Compound  Space group  Theory  Result
palladium indium sulfide Pd₈In₂S  P4/mmm, tetragonal  r2SCAN meta-GGA  electron phonon coupling lambda 0.23; three lowest branches share of lambda 24 %; superconducting temperature 0.00 K; superconducting temperature anisotropic 0.00 K; Sommerfeld coefficient with phonon enhancement 9.8 mJ/(K² mol of formula units); states of both spins at Fermi level 0.31 per eV per atom
scandium gallium nitride Sc₂GaN  R-3m, rhombohedral  r2SCAN meta-GGA  electron phonon coupling lambda 0.51; three lowest branches share of lambda 59 %; superconducting temperature 1.1 K; superconducting temperature anisotropic 1.9 K; superconducting temperature by McMillan's formula 1.5 K; superconducting temperature by Allen and Dynes formula 1.5 K